Compound & Symmetry & Method & Result \\
\hline
LaRuZn & P-62m & r2SCAN & unit cell volume 180.3 Å³; number of atoms in the cell 9; volume per atom 20.04 Å³ \\
NaVS3 & R3c & PBEsol & unit cell volume (hexagonal axes) 568.0 Å³; number of formula units Z 6; volume per atom 18.93 Å³ \\
MoVHfC$_2$ & No. 160 & PBE & unit cell volume (hexagonal axes) 182.3 Å³; number of formula units Z 3 \\
V2Rh2Au & P4/mbm & r2SCAN & unit cell volume (Z = 2) 146.8 Å³; volume per atom 14.68 Å³ \\
Ga$_5$As$_4$Sb & No. 44 & GFN1-xTB (tight binding) & unit cell volume 500.2 Å³; number of formula units Z 2; volume per atom 25.01 Å³ \\
RbWOCl5 & P1 & r2SCAN+rVV10 & unit cell volume 201.5 Å³; number of atoms in the cell 8; volume per atom 25.19 Å³ \\
CdSn5O6 & Pmm2 & LDA & unit cell volume (12 atoms) 199.0 Å³ \\
LuSI & No. 59 & r2SCAN+rVV10 & unit cell volume (Z = 2) 192.7 Å³; volume per atom 32.12 Å³ \\